Au6CuAl2 (space group Fmmm) by EAM (force field) (remark: doubtful: it relaxed to a cell whose proportions differ from the given one's by over 8%) → volume of the unit cell (Z = 4) 592.6 Å³
Fe2As2O7 (space group P21/c) by MACE-MPA-0 (machine-learned potential) (remark: doubtful: it relaxed to a cell whose proportions differ from the given one's by over 8%) → volume of the unit cell 572.9 Å³, number of formula units Z 4
MgGaS2Cl (space group R3m) by r2SCAN+rVV10 → volume of the unit cell (hexagonal axes) 315.8 Å³, number of formula units Z 3
NbW2Mo4 (space group Fmmm) by PET-OMat-S (machine-learned potential) → volume of the unit cell (28 atoms) 454.2 Å³, volume per atom 16.22 Å³
tetragonal bismuth titanate by PET-MAD-S 1.6 (machine-learned potential) → volume of the unit cell (38 atoms) 474.8 Å³
TlScZr2Se6 (space group R-3) by r2SCAN+rVV10 → volume of the unit cell (hexagonal axes, Z = 3) 909.0 Å³
Al2PBi (space group P3m1) by PBEsol → volume of the unit cell 308.4 Å³, number of atoms in the cell 12, volume per atom 25.70 Å³
In3NAs2 (space group Imm2) by PET-OMAD-S (machine-learned potential) → volume of the unit cell (12 atoms) 279.0 Å³
Sc2CS (space group R-3m) by PET-MAD-S 1.6 (machine-learned potential) → volume of the unit cell (hexagonal axes) 183.3 Å³, number of atoms in the cell 12
Al3InGaP3As2 (space group Pm) by PBEsol → volume of the unit cell 445.5 Å³, number of atoms in the cell 20
TaNbCo4 (space group R-3m) by PET-OMat-S (machine-learned potential) → volume of the unit cell (hexagonal axes, 36 atoms) 454.8 Å³, volume per atom 12.63 Å³
ZnCr2O2Cl4 (space group Cm) by r2SCAN → volume of the unit cell 735.5 Å³, number of atoms in the cell 36
Cd2Mg2S3Te (space group R3m) by PET-OMAD-S+D3(BJ) (machine-learned potential) → volume of the unit cell (hexagonal axes, 24 atoms) 598.2 Å³
fluorite-type PtSn2 by rMS-RPBEl → volume of the unit cell (12 atoms) 270.5 Å³, volume per atom 22.54 Å³
In2Ga2STe5 (space group Cm) by PBEsol → volume of the unit cell 624.5 Å³, number of formula units Z 2
Ag5InF8 (space group I-4) by r2SCAN → volume of the unit cell (28 atoms) 369.1 Å³